Calculated properties

Compound & Symmetry & Theory & Distance between the nearest cobalt and tellurium atoms [Å] & Distance between the nearest cobalt and iodine atoms [Å] \\
\hline
CoITe2 & C2/m, monoclinic & r²SCAN+rVV10 & 2.49 & 2.56 \\